Calculated properties

At the PBEsol level, Al6AsSb5 (space group Cm) shows a cell volume (Z = 2) of 676.8 Å³.

At the r2SCAN level, MgB2C2 (space group Pnnm) shows a cell volume of 91.96 Å³, a number of formula units Z of 2 and a volume per atom of 9.196 Å³.

At the r2SCAN level, KSr2PdH5 (space group I4/mcm) shows a conventional cell volume (Z = 4) of 577.8 Å³.

According to r2SCAN, Li2Al2TeSe3 (space group C2) has a conventional cell volume (16 atoms) of 397.1 Å³.

According to r2SCAN+rVV10, CuTeSe2 (space group Cm) has a conventional cell volume (Z = 2) of 191.0 Å³.

According to PBEsol, monoclinic LaNbO4 has a unit cell volume of 326.3 Å³, a number of formula units Z of 4 and a volume per atom of 13.59 Å³.

According to r2SCAN, SrMgTe2 (space group R-3m) has a unit cell volume (hexagonal axes, Z = 3) of 380.6 Å³.

At the HSE06 level, Sc2(CN2)3 (space group R-3c) shows a cell volume V (hexagonal axes) of 894.3 Å³ and a number of formula units Z of 6.

According to r2SCAN, ScPd4Cd3 (space group I4/mmm) has a unit cell volume (16 atoms) of 271.5 Å³ and a volume per atom of 16.97 Å³.

According to r2SCAN, Mo2CuAl5 (space group P-4m2) has a unit cell volume of 115.1 Å³, a number of atoms in the cell of 8 and a volume per atom of 14.39 Å³.

At the r2SCAN level, MgAuAl3 (space group I4mm) shows a volume of the conventional unit cell of 187.4 Å³ and a number of atoms in the cell of 10.

At the HSE06 level, Y4AlS3 (space group I4/mmm) shows a unit-cell volume (16 atoms) of 360.6 Å³.